First-principles data

Mg3AsP (space group P21/m) by r²SCAN+rVV10 -> b-axis hole effective mass 0.41 m_e, effective mass of holes at an angle of 2° to [101] 3.0 m_e, effective mass of holes at an angle of 21° to [10−1] 4.9 m_e
triclinic Cl8H2RuTl (space group P-1, #2) by r²SCAN+rVV10 -> effective mass of holes at an angle of 7° to [110] 21 m_e, effective mass of holes at an angle of 18° to [1−11] 24 m_e
K3(O2)2Cl (space group Immm) by r²SCAN -> b-axis hole effective mass 3.3 m_e, m*h,a 16 m_e, c-axis hole mass mh,c 21 m_e
rhombohedral Cl4FH3K8 (space group R-3m, #166) by r²SCAN+rVV10 -> m* of holes parallel to the (001) plane 17 m_e
tetragonal H4KNaPd (space group I-4m2, #119) by r²SCAN -> m* of holes parallel to the (001) plane 15 m_e, c-axis hole mass mh,c 1.8 m_e
Sn2PoS6 (space group P-31m) by r²SCAN+rVV10 -> m* of holes parallel to the (001) plane 1.6 m_e, c-axis hole mass mh,c 1.2 m_e
monoclinic Cl7Rb3U (space group Cm, #8) by r²SCAN+U -> effective mass of holes at 2° to the ab-plane normal 26 m_e, b-axis hole effective mass 50 m_e
tetragonal Cl2F2MnRb2 (space group I4/mmm, #139) by r²SCAN+U -> m* of holes parallel to the (001) plane 15 m_e, c-axis hole mass mh,c 5.5 m_e
triclinic NbO24P6W3 (space group P1, #1) by r²SCAN+U -> effective mass of holes at 17° to the b-axis 19 m_e, effective mass of holes at 18° to the ab-plane normal 27 m_e
trigonal In4S9Sb2 (space group P-3c1, #165) by r²SCAN -> m* of holes parallel to the (001) plane 2.4 m_e, c-axis hole mass mh,c 0.62 m_e
triclinic C16H11BrN2O3 (space group P-1, #2) by r²SCAN+rVV10 -> effective mass of holes at 16° to the b-axis 2.9 m_e, effective mass of holes at 14° to the ab-plane normal 3.4 m_e, m* of holes at 18° from the normal to (100) 9.2 m_e
monoclinic CeCu2Na2S4 (space group C2/m, #12) by r²SCAN -> b-axis hole effective mass 0.49 m_e, hole effective mass mh* at 22° from [001] 14 m_e, effective mass of holes at an angle of 16° to [101] 36 m_e